First-principles data

1. ScRbSbH [P3m1]: LDA (remark: doubtful: it relaxed to a cell whose proportions differ from the given one's by over 8%) unit cell volume 113.3 Å³, number of atoms in the cell 4, volume per atom 28.33 Å³
2. Lu2N [P63mc]: PET-OMat-S (machine-learned potential) volume of the unit cell 114.3 Å³, number of atoms in the cell 6
3. BaF2 [P42/mnm]: r2SCAN unit cell volume (Z = 2) 143.0 Å³, volume per atom 23.83 Å³
4. ZrNiGe2Si2 [C2]: r2SCAN cell volume 189.1 Å³, number of atoms in the cell 12
5. α-WB [I41/amd]: PBEsol conventional cell volume 164.5 Å³, number of atoms in the cell 16
6. ordered Hf0.5Ti0.5Si [Cmmm]: vdW-DF2 (remark: doubtful: it relaxed to a cell whose proportions differ from the given one's by over 8%) unit-cell volume 140.6 Å³, number of atoms in the cell 8
7. NbGaCu4O8 [I-4m2]: PET-OMat-S (machine-learned potential) volume of the unit cell (28 atoms) 339.6 Å³
8. IrCuS2 [C2/m]: PET-OMAD-S (machine-learned potential) cell volume V 261.7 Å³, number of atoms in the cell 16
9. NiSi2 [Fm-3m]: r2SCAN cell volume V (Z = 4) 156.2 Å³, volume per atom 13.02 Å³
10. NbN [Fm-3m]: AM05 unit cell volume (8 atoms) 83.60 Å³
11. B19 IrMo: PBE unit cell volume 59.71 Å³, number of atoms in the cell 4, volume per atom 14.93 Å³
12. Sn7Pt4Li [P-43m]: r2SCAN volume of the conventional unit cell 262.3 Å³, number of atoms in the cell 12